{"formula": "Se2 Si1", "sg": "P42/nmc", "xc": "a model fitted to full electron-phonon transport (PBEsol, on bands fitted to HSE06's, with spin-orbit coupling)", "remark": "not converged", "p-type PF_max (averaged over directions, model fitted to full electron-phonon matrix elements) [μW/(cm K²)]": 14}